r²SCAN run on magnesium germanium nitride (MgGeN2) [I-42d, #122], hole self-trapping finished: trapping energy = 0.01 eV, level above valence band = 0.46 eV, distortion energy = 0.45 eV
r²SCAN run on AlAuBi [P4/nmm, #129] finished: reflectance (450 nm) = 71 %, reflectance (550 nm) = 66 %, reflectance (633 nm) = 71 %, reflectance (650 nm) = 71 %
HSE06 run on Mg2TiO4 [Pbam] finished: electronic permittivity = 3.86, refractive index = 1.97, birefringence = 0.230, reflectance below the gap = 0.106, electronic polarisability = 8.32 Å³ per formula unit [experimental value: Mg2TiO4 (cubic, Fd-3m): refractive index 1.959 (at 589 nm)]
r²SCAN run on FePtRh2 [P4/mmm, #123] finished: lattice constant a = 3.827 Å, lattice constant c = 3.785 Å
r²SCAN run on Cs2EuO12V4 [P4/mmm, #123] finished: mean Bader basin volume (Cs) = 32.8 Å³, mean Bader basin volume (Eu) = 16.9 Å³, mean Bader basin volume (V) = 7.9 Å³, mean Bader basin volume (O) = 17.2 Å³
r²SCAN run on Au2PdSb2Sn2 [C2/m, #12] finished: width of hyperbolic range = 0.00 eV, mean interband ε2 from 800 to 2500 nm = 48
r²SCAN run on InLa2MnS5 [Cmc21, #36] finished: field gradient Vzz (Mn) = 4.58 ×10²¹ V/m², field gradient's asymmetry (Mn) = 0.36, quadrupole coupling size (Mn) = 36.6 MHz, highest NQR line (Mn) = 10.7 MHz, field gradient Vzz (In) = 1.93 ×10²¹ V/m², field gradient's asymmetry (In) = 0.17
v2-sregTM run on B19 AuTi [Pmma, #51] finished: net moment = 0.5 μB per atom
r2SCAN with HSE06 band edges run on wurtzite-stannite copper zinc silicon selenide, Se monovacancy, 2a position (0, 0.35, 0.87), optimal growth conditions for forming this defect (remark: further charges may be stable) finished: formation energy with Fermi level in mid gap = 2.04 eV
r²SCAN run on thallium(I) orthovanadate (Tl3VO4) [Imm2, #44] finished: isochoric specific heat at 298 K = 0.231 J/(g K)
r²SCAN run on MgPb4Sn4Te10Zn [Pm, #6] (remark: doubtful: it includes the strain energy of another functional's geometry) finished: energy of formation = -0.4 eV per atom
r²SCAN run on ordered Cd0.75Zn0.25O [Pmn21, #31] finished: shear modulus = 20.8 GPa, Young's modulus = 58.9 GPa, Poisson ratio = 0.42, density = 6.45 g/cm³, hydrostatic bulk modulus = 115 GPa, universal anisotropy index = 0.05
r2SCAN+rVV10 run on C10H24Br2GeP2 [C2/c, #15] finished: energy above hull = 43 meV/atom, cohesive energy = 4.00 eV/atom, density = 1.89 g/cm³
r²SCAN run on HfNZr2 [Immm, #71], +1.5% biaxial strain parallel to (001) finished: volume = 18 Å³ per atom
r2SCAN+U run on MnO6Ti2Zn [R3, #146] finished: hole mass (in the ab plane) = 6.3 m_e, hole mass (along c) = 4.6 m_e
r²SCAN run on Hf5InRu6 [Immm, #71] finished: states at the Fermi level per eV per atom of its element (Hf 5d) = 0.15, states at the Fermi level per eV per atom of its element (Ru 4d) = 0.15, states at the Fermi level per eV per atom of its element (In 5s) = 0.035, states at the Fermi level per eV per atom of its element (In 5p) = 0.22
r²SCAN run on EuPdSb [Pnma, #62] finished: states at the Fermi level per eV per atom of its element (Eu 5d) = 0.33, states at the Fermi level per eV per atom of its element (Eu 4f) = 1.24, states at the Fermi level per eV per atom of its element (Pd 4d) = 0.32, states at the Fermi level per eV per atom of its element (Sb 5s) = 0.026, states at the Fermi level per eV per atom of its element (Sb 5p) = 0.48
MACE-MPA-0 (machine-learned potential) run on Ba3LaC4 [I4/mmm] (remark: doubtful: it relaxed to a cell whose proportions differ from the given one's by over 8%) finished: lowest optical phonon at the zone centre (negative if imaginary) = -46.54 cm⁻¹
r²SCAN run on CSc2SnY [P4/mmm, #123] finished: states at the Fermi level per eV per atom of its element (Y 4d) = 0.61, states at the Fermi level per eV per atom of its element (Sc 3d) = 0.84, states at the Fermi level per eV per atom of its element (Sn 5s) = 0.003, states at the Fermi level per eV per atom of its element (Sn 5p) = 0.013, states at the Fermi level per eV per atom of its element (C 2p) = 0.034
LAK run on BeCu2SnTe4 [I-42m, #121] finished: density of states within about 0.4 eV of the Fermi level = 0.117 states/eV per atom
r2SCAN+rVV10 run on ScSe3Y [C2, #5] finished: mean electron mass = 0.43 electron masses
r²SCAN run on Mg14GaBi [Amm2] finished: energy of formation = 0.0 eV per atom
HSE06+BSE run on Cl3F3GeSi [C2/m, #12] finished: binding energy of the lowest direct exciton = 1.890 eV, energy of the lowest bright exciton = 4.673 eV, refractive index at 589 nm with excitons = 1.647
r2SCAN+U shifted to the HSE06 gap run on CaF6Mo [C2/m, #12] finished: theoretical onset above band gap = 2.33 eV, onset of direct absorption at 10 per μm = 6.03 eV, direct absorption at 589 nm = 0.00 per μm, efficiency of an ideal solar cell 0.5 μm thick by direct absorption = 0.3 %
r2SCAN+rVV10 run on Li3Se4Si [P-1, #2], (1-10)-oriented surface finished: surface ionization energy = 4.7 eV
r2SCAN+D4 run on Ba5S3SeTe [Cm, #8] (remark: doubtful) finished: hole mass (harmonic mean over directions) = 0.593 m_e
r²SCAN run on chalcopyrite silver indium sulfide [I-42d, #122], (110)-oriented surface, top layer AgInS2, then AgInS2 finished: tensile surface stress averaged over directions = 0.4 N/m
HSE06 with spin–orbit coupling run on GeHfTe4 [Cmc21, #36], holes in the valence band finished: highest power factor over relaxation time (300 K) = 3.7 ×10¹⁰ W/(m K² s), highest power factor over relaxation time (600 K) = 10 ×10¹⁰ W/(m K² s), highest power factor over relaxation time (900 K) = 18 ×10¹⁰ W/(m K² s)
r2SCAN with HSE06 band edges run on half-Heusler hafnium nickel tin, B substitutional on Sn, under the most favorable growth conditions for the defect finished: formation energy with Fermi level in mid gap = 3.21 eV
PBEsol run on N4ScTi3 [Cmmm, #65] finished: bulk modulus = 278 GPa
r²SCAN run on ClF6Na3Sn2 [R-3c, #167], hole self-trapping finished: trapping energy = 1.35 eV, level above valence band = 3.23 eV, distortion energy = 1.88 eV, hopping barrier = 0.49 eV
r2SCAN+rVV10 run on amorphous As29Sb10In9Se52 (remark: a learned potential made the glass; its conductivities tend to be high) finished: Cahill-Pohl minimum thermal conductivity at 300 K = 0.29 W/(m K), Cahill-Pohl minimum thermal conductivity at high temperature = 0.29 W/(m K), longitudinal speed of sound = 2.36 km/s, transverse speed of sound = 1.27 km/s